DFT results

Sc2TiAl intermetallic [Fm-3m, cubic] / r2SCAN (remark: other calculations of this phase find no net moment) / net moment 3.91 μB/formula unit
zirconium titanium nitride (ZrTi3N4) [R-3m, rhombohedral] / r2SCAN / net moment 0.00 μB/formula unit
SmMgAl4 intermetallic [F-43m, cubic] / r2SCAN (remark: 4f moments left out) / magnetic moment 0.00 μB per formula unit
CaTi2Rh3 intermetallic [P4/mmm, tetragonal] / r2SCAN / total spin moment 0.00 μB per formula unit
anti-bixbyite Mg3Sb2 / r2SCANh / magnetic moment 0.00 μB/formula unit
rubidium thallium silver chloride (Rb3Tl3AgCl8) [C2/m, monoclinic] / r2SCAN+rVV10 / magnetic moment per formula unit 0.00 μB
orthorhombic yttrium nickelate perovskite / r2SCAN / total magnetic moment 1.0 μB/formula unit
Cs2HfS4 [Cmcm] / r2SCAN+rVV10 / total spin moment 0.00 μB/formula unit